We ran r2SCAN meta-GGA on the ZrO₂/crystalline Cr₃Ni interface, with 2 O/nm² at the interface (remark: a learned potential made the glass; this method failed its lab check) and found that its effective metal work function is 4.034 eV.
When the HfO₂/crystalline Ti₃TaC₄ interface, with 7 O/nm² at the interface is calculated with r2SCAN meta-GGA (remark: a learned potential made the glass; this method failed its lab check), the effective metal work function is 3.761 eV.
We ran r2SCAN meta-GGA on the HfSiO₄/crystalline WN interface (remark: a learned potential made the glass; this method failed its lab check) and found that its effective metal work function is 4.609 eV.
We ran r2SCAN meta-GGA on the ZrO₂/Ir₃Ba interface (remark: a learned potential made the glass; this method failed a lab check: effective work function on HfO₂) and found that its effective metal work function is 3.622 eV.